Task: estimate the r2SCAN+rVV10 result for La3MnAlSe7 [P63] (at 300 K).
Answer: lattice thermal conductivity (κl) along [100] 1.0 W m-1 K-1, lattice thermal conductivity along [010] 1.0 W m-1 K-1 and c-axis lattice thermal conductivity 1.6 W m-1 K-1

Task: estimate the r2SCAN+U result for NiTaO4 [I41md] (at 600 K).
Answer: κph 4.0 W m-1 K-1, phonon thermal conductivity of the isotopically pure crystal 4.0 W m-1 K-1, lattice contribution to the thermal conductivity with 100 nm grains 3.1 W m-1 K-1, phonon thermal diffusivity 1.1 mm²/s, volumetric heat capacity at constant volume 3.57 MJ/(m³ K) and heat-capacity-weighted anharmonic phonon linewidth as a percentage of frequency 4.2